First-principles data

We ran DFT-HSE06 on the (010) surface of Bi2NiMnO6 (space group P21/c) (ending in O over O, from the bulk band edges) and found that its surface ionization potential (IP) is 6.2 eV. When Ni<sub>3</sub>Zn<sub>2</sub>Al<sub>2</sub> (space group R-3m) is calculated with DFT-r2SCAN, the real part of the dielectric function at 633 nm is -12 and the imaginary permittivity ε″ at 633 nm is 14.